With HSE06 hybrid DFT, we obtain for orthorhombic CuSbF₇ [Imma] a high-frequency dielectric constant of 1.97, an index of refraction (n) of 1.40, a birefringence Δn of 0.045, an optical reflectivity at photon energies below E_g of 0.028 and an electronic part of the polarisability (α_el) of 8.23 Å³ per formula unit.